First-principles data

[PBE] Ag3BaGa4 in P4/mmm: volume of the conventional unit cell (Z = 1) = 182.9 Å³, volume per atom = 22.86 Å³
[r2SCAN] CNb2 in Pnma: cell volume = 168.8 Å³, number of atoms in the cell = 12
[LDA] SrHgO2 in R-3m: cell volume V (hexagonal axes, 12 atoms) = 224.7 Å³
[r2SCAN] Fe3RuV4 in P4/mmm: volume of the unit cell (Z = 1) = 101.3 Å³
[r²SCAN+U] Cr2TeO6 in P42/mnm: unit cell volume (18 atoms) = 187.7 Å³
[r2SCAN] AlEuF5 in C2/m: unit cell volume (14 atoms) = 169.1 Å³
[r²SCAN+U] O3PdV in P-1: cell volume V = 114.5 Å³, number of formula units Z = 2
[vdW-DF3-opt1] Ta4PdCu in P4/mmm: volume of the conventional unit cell (6 atoms) = 96.82 Å³
[GFN1-xTB (tight binding)] Al2Ga3P4Sb in R3m: unit cell volume (hexagonal axes) = 692.9 Å³, number of atoms in the cell = 30, volume per atom = 23.10 Å³
[r2SCAN] Au4Ge3 in I41/amd: volume of the unit cell (28 atoms) = 568.7 Å³, volume per atom = 20.31 Å³
[r²SCAN+U] Ce2Cl6Cs in C2: volume of the unit cell (Z = 4) = 1305 Å³, volume per atom = 36.24 Å³
[r²SCAN+rVV10] 1T-Se2Ta in P-3m1: unit cell volume (Z = 1) = 66.80 Å³
[MACE-MPA-0 (machine-learned potential)] In2Pd4SbSn in Pm (remark: doubtful: it relaxed to a cell whose proportions differ from the given one's by over 8%): unit cell volume = 157.3 Å³, number of formula units Z = 1
[PBE] AgLaO7Ta2 in I-4m2: conventional cell volume = 333.5 Å³, number of atoms in the cell = 22
[PBE] BaF6GaLi in P312: cell volume V (Z = 1) = 137.3 Å³
[PET-OMat-S (machine-learned potential)] AgGaSe2 in P-4m2: cell volume (Z = 1) = 103.1 Å³
[r2SCAN] Cd3Cu2P10 in R3m: cell volume (hexagonal axes) = 869.8 Å³, number of atoms in the cell = 45
[PET-OMAD-S (machine-learned potential)] Si4Ti3W3 in Amm2: conventional cell volume = 285.6 Å³, number of formula units Z = 2
[rev-vdW-DF2] Ni2TiZn in Fm-3m: volume of the unit cell (Z = 4) = 198.7 Å³, volume per atom = 12.42 Å³
[AM05] Sb in P63/mmc: volume of the conventional unit cell = 52.05 Å³, number of atoms in the cell = 2
[TM] Ag2Cl6KY in R-3: cell volume (hexagonal axes, Z = 3) = 861.6 Å³
[r2SCAN] AlCdF7Sr in Pccn: cell volume V = 1002 Å³, number of atoms in the cell = 80
[r2SCAN] GeNbO6Sc in Pbcn: unit cell volume (Z = 4) = 388.4 Å³, volume per atom = 10.79 Å³
[LDA] cubic CsPbF3 in Pm-3m: cell volume (5 atoms) = 105.0 Å³